Computed values

[r2SCAN] AgCu2Sn (P-6m2): cell volume V (Z = 1) = 71.10 Å³, volume per atom = 17.78 Å³
[r²SCANh] BaAl2O4 (R-3m): cell volume V (hexagonal axes, 42 atoms) = 640.5 Å³
[HSE03] TiMoGe2Si2 (Amm2): unit-cell volume = 173.2 Å³, number of formula units Z = 2, volume per atom = 14.44 Å³
[r2SCAN] Pb2Cd3S3Te2 (R3m): conventional cell volume (hexagonal axes) = 979.2 Å³, number of formula units Z = 3
[r2SCAN] HfTiH3 (Pma2): conventional cell volume (Z = 2) = 92.60 Å³, volume per atom = 9.260 Å³
[r2SCAN] ZnCd3SeTe3 (Amm2): unit cell volume = 510.2 Å³, number of formula units Z = 2
[PBE] FeTe2O5Br (P21/c): unit cell volume = 1279 Å³, number of atoms in the cell = 72
[r2SCAN] InAl3P2As2 (Amm2): cell volume = 366.7 Å³, number of atoms in the cell = 16, volume per atom = 22.92 Å³
[r2SCAN] Sr2OsGeO6 (Fm-3m): cell volume V (Z = 4) = 472.6 Å³, volume per atom = 11.81 Å³
[r2SCAN] Zr6Ir7Ga16 (Fm-3m): unit-cell volume (Z = 4) = 1878 Å³
[PBE] Pd5AlI2 (I4/mmm): unit cell volume = 356.5 Å³, number of atoms in the cell = 16
[r2SCAN] FeB-type ZrGe: conventional cell volume (Z = 4) = 150.5 Å³